DFT results

Cu2IBr (P3m1)
functional: derived from VASP (r2SCAN) and from the RPA on formation and cohesion (on r2SCAN's orbitals)
formation energy difference (RPA − DFT): -0.09 eV per atom